Computed values

r2SCAN+U gives NbCrYO₆ in Pc (remark: the magnetic order is undecided) a total magnetic moment of 2.00 μB/formula unit.

r²SCAN predicts that AlNi₁₄Mo in P4/mmm has a total magnetic moment of 6.11 μB/formula unit.

WC predicts that In₃Co₂ in P3̄m1 (remark: another spin order may be lower) has a total magnetic moment of 0.64 μB/formula unit.

GGA-PBE gives CsNi2Se2 in I4/mmm a total magnetic moment of 0.00 μB/formula unit.